C8H5BF3IO4 in No. 2 by r²SCAN+rVV10 => volume of the unit cell 495.4 Å³, number of atoms in the cell 44
KNaO in No. 2 by r2SCAN => volume of the unit cell 326.9 Å³, number of atoms in the cell 18, volume per atom 18.16 Å³
InGaTe3 in No. 194 by PBE+D3 => volume of the unit cell (Z = 2) 325.7 Å³
RbAmO2F2 in No. 166 by PBEsol => volume of the unit cell (hexagonal axes, Z = 3) 306.7 Å³
AgCuTlInSe4 in I-4 by r2SCAN => volume of the unit cell 429.0 Å³, number of atoms in the cell 16, volume per atom 26.82 Å³
In2Al2As3N in No. 38 by LDA => volume of the unit cell 337.8 Å³, number of formula units Z 2
Ti6BP2 in P-62m by MACE-MPA-0 (machine-learned potential) => volume of the unit cell (9 atoms) 124.8 Å³, volume per atom 13.87 Å³
Ca3Ni2Ga2 in No. 57 by r2SCAN => volume of the unit cell 586.6 Å³, number of atoms in the cell 28, volume per atom 20.95 Å³